crystal  space group  method  volume of the conventional unit cell (Z = 4) [Å³]
LaCu5  F-43m  PBEsol  355.0